First-principles data

According to r²SCAN, SnCr3Na3Se8 (R-3m) has an electron effective mass in the ab plane of 0.15 mₑ and a me*[001] of 1.3 mₑ.
At the r²SCAN level, Ag3IF2 (C2/m) shows an electron effective mass me* at 5° to [10−1] of 0.27 mₑ, an electron mass parallel to the b-axis of 0.30 mₑ and an effective mass of electrons at an angle of 25° to the normal of the ab plane of 0.35 mₑ.
According to r2SCAN+U, Bi2ZnCrO6 (Cm) has an electron mass parallel to the b-axis of 4.2 mₑ and an effective mass of electrons at an angle of 4° to the normal of the ab plane of 6.6 mₑ.
According to r2SCAN+rVV10, USrTl2S4 (P2/m) has a me* (2° from [100]) of 1.4 mₑ, an electron mass parallel to the b-axis of 1.8 mₑ and an effective mass of electrons at an angle of 2° to the normal of the ab plane of 34 mₑ.
According to r2SCAN+U+rVV10, MnCs2I4 (P21/m) has an electron mass parallel to the b-axis of 10 mₑ and a conduction-band effective mass along a of 11 mₑ.
According to r²SCAN, monoclinic palladium diselenide has a me* (25° from [100]) of 0.10 mₑ, an electron mass parallel to the b-axis of 0.31 mₑ and an effective mass of electrons at an angle of 25° to the normal of the ab plane of 0.96 mₑ.
At the r2SCAN+rVV10 level, IrAt3 (C2/m) shows an electron effective mass me* at 15° to [101] of 0.37 mₑ, an electron effective mass me* at 14° to [10−1] of 1.0 mₑ and an electron mass parallel to the b-axis of 1.2 mₑ.
At the r2SCAN+rVV10 level, BiCsSe2 (R3m) shows an electron effective mass in the ab plane of 0.15 mₑ and a me*[001] of 0.89 mₑ.
At the r2SCAN+U level, manganese metastannate (Pnma) shows an electron mass parallel to the b-axis of 0.28 mₑ, a me*[001] of 0.30 mₑ and a conduction-band effective mass along a of 0.31 mₑ.
According to r2SCAN+U+rVV10, InMnBrCl2 (P21/m) has an effective mass of electrons at an angle of 2° to the normal of the ab plane of 1.3 mₑ and an electron effective mass perpendicular to that direction of 0.48 mₑ.
According to r²SCAN, Cs2HBO2 (Cmc21) has an electron mass parallel to the b-axis of 1.1 mₑ, a me*[001] of 1.6 mₑ and a conduction-band effective mass along a of 2.3 mₑ.
At the r2SCAN+rVV10 level, MnSnS4 (P2/m) shows an electron mass parallel to the b-axis of 0.51 mₑ, a conduction-band effective mass 12° off the bc-plane normal of 0.73 mₑ and a me* at 12° from c of 1.2 mₑ.
According to r2SCAN+rVV10, Hf2NpSe6 (C2/m) has an electron effective mass me* at 22° to [101] of 1.7 mₑ and an electron mass parallel to the b-axis of 3.3 mₑ.
According to r2SCAN+rVV10, Pr5C2Br8 (P-1) has an electron effective mass me* at 15° to [110] of 1.6 mₑ, a me* (18° from [100]) of 1.8 mₑ and an effective mass of electrons at an angle of 2° to the normal of the ab plane of 49 mₑ.
According to r²SCAN, Ag3YSe3 (R-3) has an electron effective mass in the ab plane of 0.21 mₑ and a me*[001] of 0.14 mₑ.
According to r2SCAN+rVV10, Ga2TlLiCl8 (R-3) has an electron effective mass in the ab plane of 0.99 mₑ and a me*[001] of 6.1 mₑ.
According to r²SCAN, In2CaAs2O7 (R32) has an electron effective mass in the ab plane of 1.0 mₑ and a me*[001] of 1.0 mₑ.
At the r²SCAN level, Zn3LaP3 (P63/m) shows an electron effective mass in the ab plane of 0.49 mₑ and a me*[001] of 0.41 mₑ.
At the r²SCAN level, EuTi(BO3)2 (R-3) shows an electron effective mass in the ab plane of 3.8 mₑ and a me*[001] of 3.1 mₑ.
According to r²SCAN, CdMnS2 (P3m1) has an electron effective mass in the ab plane of 0.27 mₑ and a me*[001] of 0.31 mₑ.
According to r2SCAN+U, Mo3Zn2O8 (P63mc) has an electron effective mass in the ab plane of 7.4 mₑ and a me*[001] of 14 mₑ.
At the r²SCAN level, RaSbO2Cl (Cmcm) shows a me*[001] of 0.49 mₑ, a conduction-band effective mass along a of 0.95 mₑ and an electron mass parallel to the b-axis of 2.1 mₑ.
At the r²SCAN level, EuHfB2O6 (R-3) shows an electron effective mass in the ab plane of 1.3 mₑ and a me*[001] of 1.4 mₑ.
At the r²SCAN level, BiY3S6 (P21/m) shows an electron mass parallel to the b-axis of 0.48 mₑ and a me*[001] of 2.2 mₑ.